Calculated properties

[DFT (r2SCAN)] BaSrSi4 in C2221, orthorhombic: isotropic shear modulus μ (Hill approximation) = 37.76 GPa, Young's modulus E in the Hill approximation = 93.67 GPa, highest zone-center phonon frequency of the computed cell = 389.8 cm^-1, alloy formation enthalpy from the P4332 parent compounds BaSi2 and SrSi2 = 2.645 meV/atom, Voigt-Reuss-Hill Poisson ratio ν_VRH = 0.240, isotropic aggregate VP = 5.373 km s⁻¹
[DFT (r2SCAN)] Y2AlSn2 in P4/mbm, tetragonal: E_f = -0.60 eV per atom
[DFT (r2SCAN)] skutterudite PrFe4As12: calculated density = 7.34 g/cc, E_hull (compound itself excluded from the hull) = -5 meV/atom, DOS at the Fermi level = 0.33 per eV per atom
[DFT (r2SCAN)] La2RuPt3P4 in P-4m2, tetragonal: V/N = 17.7 Å³/atom
[hybrid DFT (HSE06)] HgBeSe2 in Pna21, orthorhombic, substitutional lanthanum on the mercury site: (+/0) CTL above the VBM = 1.91 eV, (+/0) CTL below the CBM = 0.01 eV
[DFT (r2SCAN)] W31Ru in Fm-3m, cubic: largest atomic magnetic moment = 0.42 μ_B, μ0M = 0.02 T, abs((N_↑ − N_↓)/(N_↑ + N_↓)) at EF = 10 %, energy gain of the FM state over the most stable alternative spin configuration = 7 meV per magnetic atom
[DFT (r2SCAN)] Ta6Mo3Ir in P21/m, monoclinic: resistivity–mean free path product along the worst axis = 13.8 ×10⁻¹⁶ Ω m²
[rVV10] HfZr2Se3Te3 in P3m1, trigonal, at a pressure of 3 GPa: wavenumber of the lowest-lying optical phonon at the Brillouin zone centre (negative if imaginary) = 26.92 cm^-1
[r2SCAN+U] AgFe(SeO3)2 in Pna21, (100) surface, ending in O over O, Se, O and Ag, from the bulk band edges: VBM depth below vacuum = 8.97 eV
[r2SCAN+rVV10 with HSE06 band edges] trigonal Ge2Sb2Te5 (0001)/cubic Si (100) heterojunction, coincidence cell 4: band offset VBM(film) − VBM(substrate) = 0.720 eV, band offset CBM(film) − CBM(substrate) = -0.0624 eV
[DFT (r2SCAN)] La2Pd4GaAs3 in P-4m2, tetragonal: spectral reflectance R(λ) at 450 nm = 41 %, spectral reflectance R(λ) at 550 nm = 45 %, spectral reflectance R(λ) at 633 nm = 44 %, spectral reflectance R(λ) at 650 nm = 47 %
[DFT (r2SCAN)] Sr3Mg7In4 in C2/m, monoclinic: E_f = -0.31 eV per atom
[r2SCAN+rVV10] Li2CrO2F in P-3m1 (remark: not the ground state): computed largest spacing between adjacent energy levels near the Fermi level = 2.376 eV, computed energy separation between the highest filled and lowest empty states = 2.376 eV
[DFT (r2SCAN)] Fr2PbCl4 in I4/mmm (remark: without LO-TO splitting): maximum zone-center phonon frequency (no LO-TO splitting) = 191 cm^-1
[DFT (r2SCAN)] PdCu3Ga8 in Pm-3m: modulus of elasticity in shear = 31.9 GPa, elastic modulus = 86.1 GPa, negative ratio of transverse to axial strain = 0.35, calculated density = 7.30 g/cc, K = 96.1 GPa, A^U = 0.88
[r2SCAN+rVV10 with HSE06 band edges] fcc Pb (100)/cubic BeSe (110) (remark: this method failed a lab check: a barrier's change between two metals on one substrate): φBn = 1.02 eV, φBp = 2.32 eV
[DFT (r2SCAN)] LaAlSn in I41md: La 5d partial density of states at the Fermi level per eV per La atom = 0.21, La 4f partial density of states at the Fermi level per eV per La atom = 0.043, Al 3p partial density of states at the Fermi level per eV per Al atom = 0.074, Sn 5s partial density of states at the Fermi level per eV per Sn atom = 0.012, Sn 5p partial density of states at the Fermi level per eV per Sn atom = 0.050
[r2SCAN+U] BaFe2IrO6(O2) in C2/m, monoclinic: main component Vzz of the EFG tensor at Ba = -15.9 ×10²¹ V/m², electric field gradient asymmetry η at the barium nucleus = 0.11, modulus of the barium nuclear quadrupole coupling e²Qq/h = 90.7 MHz, highest Ba NQR frequency = 45.5 MHz, main component Vzz of the EFG tensor at Fe = -9.99 ×10²¹ V/m², electric field gradient asymmetry η at the iron nucleus = 0.74
[r2SCAN+rVV10] Au2Sb2Te in Cmc21, orthorhombic: bulk modulus K = 74 GPa
[DFT (r2SCAN)] In2GaN2As in P3m1: wavenumber of the lowest-lying optical phonon at the Brillouin zone centre (negative if imaginary) = 26.23 cm^-1
[DFT (r2SCAN)] SrRuN3 in P2/m, monoclinic (remark: metallic, and in good metals electrons carry most of the heat): bulk-to-shear modulus ratio = 2.27, longitudinal elastic wave velocity (vl) = 4.99 km s⁻¹, transverse elastic wave velocity vt = 2.63 km s⁻¹, vm = 2.94 km s⁻¹, Debye temperature TD = 358 K, amorphous limit of the lattice thermal conductivity = 0.95 W/m·K
[r2SCAN + spin-orbit coupling] K6MgH8 in Fm-3m: VB spin splitting = 0.00 meV, linear spin-splitting coefficient for holes = 0.00 eV Å, spin splitting of the conduction band = 0.00 meV, k-linear conduction-band spin-splitting coefficient = 0.00 eV Å
[DFT (r2SCAN)] MnCu5Ga2 in P4/mmm: main component Vzz of the EFG tensor at Mn = -0.50 ×10²¹ V/m², electric field gradient asymmetry η at the manganese nucleus = 0.00, modulus of the manganese nuclear quadrupole coupling e²Qq/h = 3.97 MHz, highest Mn NQR frequency = 1.19 MHz
[DFT (r2SCAN)] ErTi2Ga4 in I4/mmm: largest local spin magnetic moment μ_spin = 2.865 μ_B